Ra2AuPb (space group Fm-3m)
functional: PBEsol
magnetic moment per formula unit: 0.00 μB

Cr₂Co₃ (space group I4/mmm, #139)
functional: MS-PBEl
remark: doubtful; another spin order may be lower
magnetic moment per formula unit: 2.51 μB

ThMgAl₄₄Si₁₄ (space group P2, #3)
functional: r2SCAN
magnetic moment per formula unit: 0.00 μB

TiCo₄Al₃ (space group I4/mmm, #139)
functional: PBEsol
remark: other calculations of this phase find no net moment
magnetic moment per formula unit: 0.94 μB

GaO (space group Pnnm, #58)
functional: r²SCAN+rVV10
magnetic moment per formula unit: 0.00 μB

Rb2MgZn2Si2H12 (space group R-3m)
functional: r2SCAN
magnetic moment per formula unit: 0.00 μB

Mn₃Rh (space group P4̄m2, #115)
functional: TASK
magnetic moment per formula unit: 0.00 μB

Ti₅VAu₂ (space group P4̄m2, #115)
functional: r2SCAN
magnetic moment per formula unit: 0.00 μB

Pd₃O₂(P₂O₇) (space group C2/m, #12)
functional: r2SCAN
remark: the magnetic order is undecided
magnetic moment per formula unit: 0.08 μB

SrSc2Te4 (space group Pnma)
functional: r²SCAN+rVV10
magnetic moment per formula unit: 0.00 μB

Cs₂SnH₂F₄ (space group C2/m, #12)
functional: r²SCAN+rVV10
magnetic moment per formula unit: 0.00 μB

cubic perovskite CsMnF₃
functional: HSE06
remark: not the ground state
magnetic moment per formula unit: 5.0 μB

NaCl-type TbBi
functional: r²SCAN+rVV10
remark: 4f moments left out
magnetic moment per formula unit: 0.00 μB

YZrN₂ (space group R3̄m, #166)
functional: r2SCAN
magnetic moment per formula unit: 0.00 μB

Sc7NbMo12O48 (space group P1)
functional: HSEsol
remark: the magnetic order is undecided
magnetic moment per formula unit: 2.00 μB

Gd₃HfO (space group P4̄m2, #115)
functional: PBEsol+U
magnetic moment per formula unit: 0.00 μB

O'3-NaNiO2 (space group C2/m)
functional: HSE06
remark: other calculations of this phase find no net moment
magnetic moment per formula unit: 1.0 μB

Co₂NiAl₂ (space group R3m, #160)
functional: r2SCAN
remark: another spin order may be lower
magnetic moment per formula unit: 2.67 μB

Mn3InGaO6 (space group Cm)
functional: PBE+U
magnetic moment per formula unit: 0.00 μB

Pd₂Cu₉Au₂Zn₃Sb₂ (space group I4/mmm, #139)
functional: r2SCAN
magnetic moment per formula unit: 0.00 μB

MoInO₄ (space group Cmmm, #65)
functional: LDA
magnetic moment per formula unit: 0.95 μB

MnCo2Sn (space group P4/mmm)
functional: HSEsol
magnetic moment per formula unit: 6.56 μB

Sc₂As (space group Ccce, #68)
functional: r2SCAN
remark: the magnetic order is undecided
magnetic moment per formula unit: 0.58 μB

Cr₂NH (space group P6₃/mmc, #194)
functional: r2SCAN
magnetic moment per formula unit: 0.00 μB

Ba₂LaNbO₆ (space group I4/m, #87)
functional: r2SCAN
magnetic moment per formula unit: 0.00 μB

La₂Al₃I₁₂Cl₃ (space group R32, #155)
functional: r2SCAN
magnetic moment per formula unit: 0.00 μB

Ag2Sc2USe6 (space group C2/m)
functional: r²SCAN+rVV10
magnetic moment per formula unit: 0.00 μB

MgGa₂Te₄ (space group I4̄, #82)
functional: r²SCAN+rVV10
magnetic moment per formula unit: 0.00 μB

Mn2NiSSe2 (space group P3m1)
functional: PBE
remark: another spin order may be lower
magnetic moment per formula unit: 7.75 μB

CaCe₂PdPt₂Pb₃ (space group Amm2, #38)
functional: r2SCAN
magnetic moment per formula unit: 0.00 μB

Mn₂As (space group P4/nmm, #129)
functional: r2SCAN
remark: other calculations of this phase find no net moment
magnetic moment per formula unit: 7.49 μB

Mn₄Co₄BiSb₃ (space group P4̄3m, #215)
functional: TM
remark: another spin order may be lower
magnetic moment per formula unit: 12.01 μB